Simulation summary

Task: estimate the r2SCAN+rVV10 with HSE06 band edges result for F_S in NaInSnS₄ (I4̄) (growth conditions most conducive to defect formation) (remark: further charges may be stable).
Answer: formation energy with Fermi level at valence band top (charge +1) -0.86 eV, formation energy with Fermi level at valence band top (charge 0) 1.30 eV, formation energy with Fermi level at valence band top (charge -1) 3.32 eV, formation energy with Fermi level at valence band top (charge -2) 6.62 eV and formation energy with Fermi level at valence band top (charge -3) 9.99 eV

Q: What does r²SCAN give for VMo₃Cr₄ (Pmmm)?
A: The states at the Fermi level per eV per atom of its element (V 3d) is 0.41, the states at the Fermi level per eV per atom of its element (Mo 4d) is 0.28 and the states at the Fermi level per eV per atom of its element (Cr 3d) is 0.33.